Calculated properties

When HfTi2IrAu2Al3 (space group Amm2) is calculated with r2SCAN meta-GGA, the absorption of a small sphere in water (400 to 700 nm) is 15 μm²/μm³ and the absorption of a small sphere in water (700 to 1350 nm) is 4.4 μm²/μm³. When CuAs2Se (space group P3m1) is calculated with r²SCAN+rVV10, the absorption of a small sphere in water (400 to 700 nm) is 13 μm²/μm³ and the absorption of a small sphere in water (700 to 1350 nm) is 11 μm²/μm³. We ran r2SCAN meta-GGA on V2MoFe (space group P4/mmm) and found that its absorption of a small sphere in water (400 to 700 nm) is 9.2 μm²/μm³ and its absorption of a small sphere in water (700 to 1350 nm) is 4.1 μm²/μm³. We ran r2SCAN meta-GGA on Y3Ni2AuIn3 (space group P-62m) and found that its absorption of a small sphere in water (400 to 700 nm) is 16 μm²/μm³ and its absorption of a small sphere in water (700 to 1350 nm) is 4.9 μm²/μm³. We ran r2SCAN meta-GGA on Y2ScRu5B2 (space group P4/mbm) and found that its absorption of a small sphere in water (400 to 700 nm) is 17 μm²/μm³ and its absorption of a small sphere in water (700 to 1350 nm) is 5.4 μm²/μm³. We ran r2SCAN meta-GGA on Mg12ZnIn3 (space group P4/mmm) and found that its absorption of a small sphere in water (400 to 700 nm) is 7.1 μm²/μm³ and its absorption of a small sphere in water (700 to 1350 nm) is 1.5 μm²/μm³. We ran r2SCAN meta-GGA on Pd4CuIn3 (space group P4/mmm) and found that its absorption of a small sphere in water (400 to 700 nm) is 31 μm²/μm³ and its absorption of a small sphere in water (700 to 1350 nm) is 3.7 μm²/μm³. We ran r2SCAN meta-GGA on Cu6ScO8 (space group Fm-3m) and found that its absorption of a small sphere in water (400 to 700 nm) is 15 μm²/μm³ and its absorption of a small sphere in water (700 to 1350 nm) is 11 μm²/μm³. When Y5Rh4Zn (space group P4/mmm) is calculated with r2SCAN meta-GGA, the absorption of a small sphere in water (400 to 700 nm) is 24 μm²/μm³ and the absorption of a small sphere in water (700 to 1350 nm) is 5.9 μm²/μm³. We ran r2SCAN meta-GGA on Y3Al (space group Immm) and found that its absorption of a small sphere in water (400 to 700 nm) is 17 μm²/μm³ and its absorption of a small sphere in water (700 to 1350 nm) is 6.4 μm²/μm³. When Ni8GaB2 (space group C2/m) is calculated with r2SCAN meta-GGA, the absorption of a small sphere in water (400 to 700 nm) is 21 μm²/μm³ and the absorption of a small sphere in water (700 to 1350 nm) is 4.4 μm²/μm³. When Y6AsTe3Se2 (space group C2/m) is calculated with r²SCAN+rVV10, the absorption of a small sphere in water (400 to 700 nm) is 24 μm²/μm³ and the absorption of a small sphere in water (700 to 1350 nm) is 12 μm²/μm³. When CoPt3 (space group Cmmm) is calculated with r2SCAN meta-GGA, the absorption of a small sphere in water (400 to 700 nm) is 13 μm²/μm³ and the absorption of a small sphere in water (700 to 1350 nm) is 2.8 μm²/μm³. We ran r2SCAN meta-GGA on Ca2HfPt4Ga3 (space group P-4m2) and found that its absorption of a small sphere in water (400 to 700 nm) is 22 μm²/μm³ and its absorption of a small sphere in water (700 to 1350 nm) is 5.7 μm²/μm³. When TaFeIrPt (space group Pmmm) is calculated with r2SCAN meta-GGA, the absorption of a small sphere in water (400 to 700 nm) is 7.2 μm²/μm³ and the absorption of a small sphere in water (700 to 1350 nm) is 2.9 μm²/μm³. When AuTaTe5 (space group Cmcm) is calculated with r²SCAN+rVV10, the absorption of a small sphere in water (400 to 700 nm) is 18 μm²/μm³ and the absorption of a small sphere in water (700 to 1350 nm) is 5.3 μm²/μm³.